Computed values

CO in Pnma | the RPA on formation and cohesion (on r2SCAN's orbitals) | E_coh (RPA): 5.37 eV atom⁻¹ | RPA-calculated E_form: -0.59 eV atom⁻¹
barium strontium oxide Ba4SrO5 in I4/m, tetragonal | the RPA on formation and cohesion (on r2SCAN's orbitals) | E_coh (RPA): 4.94 eV atom⁻¹ | RPA-calculated E_form: -2.84 eV atom⁻¹
Zr2Mo2C3 in R-3m | the RPA on formation and cohesion (on r2SCAN's orbitals) | E_coh (RPA): 7.13 eV atom⁻¹
strontium calcium aluminum oxide SrCaAl4O8 in Imm2, orthorhombic | the RPA on formation and cohesion (on r2SCAN's orbitals) | E_coh (RPA): 5.93 eV atom⁻¹ | RPA-calculated E_form: -3.38 eV atom⁻¹